r2SCAN predicts that the Sr_La-N_O associate in hexagonal lanthana (space group P-3m1) (remark: the host may rearrange around N_O–Sr_La(+1)) has a transition level above valence band (+1/-1) of 1.32 eV.